DFT results

compound & symmetry & method & B0 [GPa] & experiment \\
\hline
iron cobalt boride Fe5Co3B8 & Pmm2, #25 & DFT (PBEsol) & 311 & - \\
RhPtBi2 & P-3m1 & r2SCAN meta-GGA & 120 & - \\
As1 Ru1 Se1 & P-1, #2 & r2SCAN+rVV10 & 152 & - \\
Sr-In-Al compound Sr3In3Al & C2/m, #12 & r2SCAN meta-GGA & 34 & - \\
1T-platinum ditelluride & - & r2SCAN+D4 & 53 & - \\
mercury gallium bismuth telluride HgGa4Bi4Te & R3m, #160 & PET-OMat-S (machine-learned potential) & 35 & - \\
Co1 La1 O6 Se1 & P312, #149 & r2SCAN+U & 166 & - \\
Ag5 S7 Si2 & Cc, #9 & r2SCAN meta-GGA & 53 & - \\
strontium nickel sulfide SrNi2S3 & P41212, #92 & r2SCAN meta-GGA & 60 & - \\
La-Mg-Tl compound La3Mg7Tl4 & Immm, #71 & r2SCAN meta-GGA & 46 & - \\
LiBrO4·H2O & C2/c, #15 & r2SCAN meta-GGA & 28 & - \\
hafnium tantalum silicide HfTaSi & I4/mmm, #139 & r2SCAN meta-GGA & 173 & - \\
YNpSb2 & P4/mmm & PET-OMat-S (machine-learned potential) & 56 & - \\
W-Mn-Pt compound WMnPt6 & P4/mmm, #123 & r2SCAN meta-GGA & 252 & - \\
zinc iron oxide Zn11Fe2O14 & R3m, #160 & r2SCAN+U & 158 & - \\
zinc-blende ZnSe & F-43m & vdW-DF2 & 46 & bulk modulus 62 GPa (zincblende, ultrasonic) \\